Simulation summary

* Ca2Rh3GaGe4 (space group No. 115): r2SCAN ε′(633 nm) -5.3, imaginary permittivity ε″ at 633 nm 10
* Dy3SnC (space group No. 221): r2SCAN ε′(633 nm) 5.6, imaginary permittivity ε″ at 633 nm 19
* YTiGa (space group No. 129): r2SCAN ε′(633 nm) -0.62, imaginary permittivity ε″ at 633 nm 19
* LuRuB2 (space group No. 62): r2SCAN ε′(633 nm) 7.8, imaginary permittivity ε″ at 633 nm 22
* Sr2IrIn2 (space group No. 12): r2SCAN ε′(633 nm) -0.61, imaginary permittivity ε″ at 633 nm 15
* MgNi2Ga2 (space group No. 164): r2SCAN ε′(633 nm) -2.3, imaginary permittivity ε″ at 633 nm 9.2
* Co3Si (space group No. 194): r2SCAN ε′(633 nm) -4.1, imaginary permittivity ε″ at 633 nm 23
* YAu9Zn3 (space group No. 12): r2SCAN ε′(633 nm) -16, imaginary permittivity ε″ at 633 nm 14